DFT results

Q: What does DFT-HSE06 give for Li3Tl3PtO8 [R-3m]?
A: The calculated minimum direct energy gap is 2.01 eV, the calculated E_g (with SOC) is 1.85 eV and the calculated SOC-corrected minimum direct gap is 1.85 eV.

Task: estimate the HSEsol result for AgMg2AlTe4 [I-42m].
Answer: calculated minimum direct energy gap 2.63 eV, calculated E_g (with SOC) 2.39 eV, D_calc 4.58 g/cm3 and ΔE vs. competing phases 5 meV atom⁻¹

Q: What does B3LYP give for AsSeI [P2₁/c] (remark: it relaxed far from the starting structure)?
A: The calculated minimum direct energy gap is 3.30 eV.

Task: estimate the DFT-HSE06 result for BaNiF₆ [R3̄m].
Answer: calculated minimum direct energy gap 4.07 eV and calculated E_g (with SOC) 4.06 eV

Task: estimate the DFT-HSE06 result for C₁₄H₁₉NO₃S [P1̄].
Answer: calculated minimum direct energy gap 4.89 eV and calculated E_g (with SOC) 4.89 eV

Task: estimate the DFT-HSE06 result for CsThS₂F [P2₁/m].
Answer: calculated minimum direct energy gap 3.90 eV, calculated E_g (with SOC) 3.88 eV and calculated SOC-corrected minimum direct gap 3.88 eV

Q: What does DFT-HSE06 give for Na₂SrPuF₈ [I4̄m2]?
A: The calculated minimum direct energy gap is 3.95 eV.

Task: estimate the DFT-HSE06 result for Li2MgGeTe4 [I-4].
Answer: calculated minimum direct energy gap 2.16 eV